Calculated properties

* AlAu2 (Pnma): r2SCAN+SOC density of states within about 0.4 eV of the Fermi level 0.199 states/eV per atom
* NiAgIn4 (P4/mmm): HSE03 density of states within about 0.4 eV of the Fermi level 0.346 states/eV per atom
* Bi3Ga3Sc10 (P-62m), neutral missing bismuth atom, 32-atom host supercell: r2SCAN+rVV10 density of states within about 0.4 eV of the Fermi level 0.776 states/eV per atom
* SnHgCu2Se3Te (Cm), neutral missing selenium atom (site 2 of 2), 32-atom host supercell: PBEsol+D3(BJ) density of states within about 0.4 eV of the Fermi level 0.175 states/eV per atom
* C11b Cr2Al (I4/mmm), Sc substituting for Al, 1 in 9: DFT-r2SCAN density of states within about 0.4 eV of the Fermi level 0.731 states/eV per atom
* Y6SbP2S3 (P-1), chlorine dopant on a sulfur site (site 2 of 2), 1/9 substitution: rev-vdW-DF2 density of states within about 0.4 eV of the Fermi level 0.338 states/eV per atom
* Cr5B2Ge (I4/mcm), neutral missing boron atom, 32-atom host supercell: DFT-PBEsol density of states within about 0.4 eV of the Fermi level 1.017 states/eV per atom
* ZnAgSr2 (P4/mmm), neutral silver self-interstitial, 32-atom host supercell: N12 density of states within about 0.4 eV of the Fermi level 0.694 states/eV per atom
* IrRh3Ge4 (Pm), neutral carbon at an interstitial site, 32-atom host supercell: r2SCAN+SOC density of states within about 0.4 eV of the Fermi level 0.271 states/eV per atom
* Ca4Cu3Ag3Ga2 (R-3m), 1 + 1 superlattice: r2SCAN+SOC density of states within about 0.4 eV of the Fermi level 0.471 states/eV per atom
* Bi2SbS4 (Imma), +2% uniaxial strain along [100], other dimensions held: DFT-HSE06 density of states within about 0.4 eV of the Fermi level 0.291 states/eV per atom, energy relative to the unstrained cell 2.109 meV/atom, uniaxial stress, positive in tension 1.263 GPa
* RhNb7 (R-3m), neutral rhodium on the niobium site (site 1 of 3), 32-atom host supercell: DFT-r2SCAN density of states within about 0.4 eV of the Fermi level 0.853 states/eV per atom
* ordered ZrCuSi0.5Ge0.5P (P-4m2), 1/1 SL: DFT-HSE06 density of states within about 0.4 eV of the Fermi level 0.126 states/eV per atom
* Ni2N (Pnnm): DFT-r2SCAN density of states within about 0.4 eV of the Fermi level 0.890 states/eV per atom
* La4Pd3O8 (I4/mmm), -0.8% biaxial strain in the (001) plane: DFT-HSE06 density of states within about 0.4 eV of the Fermi level 0.135 states/eV per atom, energy relative to the unstrained cell 2.545 meV/atom, mean in-plane stress, positive in tension -3.470 GPa
* C14 Cr2Ta: DFT (LDA) density of states within about 0.4 eV of the Fermi level 1.061 states/eV per atom
* Co2Rh (Fd-3m): DFT-HSE06 density of states within about 0.4 eV of the Fermi level 0.404 states/eV per atom, spin polarisation near the Fermi level -48.18 %, largest spin moment on one atom 2.217 μB
* ordered Zr0.5Ti0.5TaSi4 (Amm2), neutral missing silicon atom (next to 4 Si, 2 Ta and 2 Ti), 36-atom host supercell: AM05 density of states within about 0.4 eV of the Fermi level 0.361 states/eV per atom
* ZnPd14As (Amm2): DFT-HSE06 density of states within about 0.4 eV of the Fermi level 0.693 states/eV per atom
* Hf5CrMn6 (Immm): DFT-PBEsol (remark: doubtful) density of states within about 0.4 eV of the Fermi level 0.987 states/eV per atom, spin polarisation near the Fermi level -42.40 %, largest spin moment on one atom 1.165 μB
* Ni2PtRu3 (Pmma), lattice parameters set to Fe3PtNi2 values: rev-vdW-DF2+SOC density of states within about 0.4 eV of the Fermi level 1.271 states/eV per atom
* MoW5V6 (C2/m), niobium dopant on a tungsten site (site 2 of 3), 1/10 substitution: DFT-HSE06 density of states within about 0.4 eV of the Fermi level 0.800 states/eV per atom
* RhCu4Al7 (Cmm2), at 16 GPa: DFT (LDA) density of states within about 0.4 eV of the Fermi level 0.299 states/eV per atom
* MoNb2Zr3N6 (P-6m2): HISS density of states within about 0.4 eV of the Fermi level 0.310 states/eV per atom